compound & space group & functional & remark & magnetic moment [μB/formula unit] \\
\hline
SrLa$_{2}$Sn$_{2}$As$_{4}$ & P$\bar{3}$m1 & r2SCAN+rVV10 & - & 0.00 \\
VCr3Si8 & P4/mmm & r2SCAN meta-GGA & - & 0.77 \\
HfCr$_{2}$N & Cm & DFT (PBEsol) & doubtful & 0.41 \\
BaY$_{2}$PtO$_{5}$ & P4/mbm & r2SCAN meta-GGA & - & 0.00 \\
Fr$_{2}$MoAgI$_{6}$ & Fm$\bar{3}$m & PBEsol+U & another spin order may be lower & 3.0 \\
Cs$_{2}$YGaBr$_{6}$ & Fm$\bar{3}$m & r2SCAN+rVV10 & - & 0.00 \\
β-tungsten diphosphide & - & r2SCAN meta-GGA & - & 0.00 \\
MgCu$_{2}$Si$_{2}$ & I4/mmm & r2SCAN meta-GGA & - & 0.00 \\
Sr2RuZnO6 & C2/m & HSE06 hybrid DFT & - & 2.0 \\
Hf$_{2}$ZrB$_{6}$ & P6/mmm & r2SCAN meta-GGA & - & 0.00 \\
CrSb$_{3}$Se$_{6}$S$_{2}$ & C2/m & revTPSS & another spin order may be lower & 2.05 \\
CsCl-type cobalt monosilicide & - & r2SCAN+SOC & - & 0.91 \\
HgCd3O4 & Pmn21 & r2SCAN meta-GGA & - & 0.00 \\
Na2Zn(N3)4 & C2/m & r2SCAN meta-GGA & - & 0.00 \\
VPtTe$_{4}$ & P2/m & r2SCAN+rVV10 & other calculations of this phase find no net moment & 1.78 \\
Cs$_{2}$Fe$_{2}$O(PO$_{4}$)$_{2}$ & P$\bar{1}$ & r2SCAN+U & - & 0.00 \\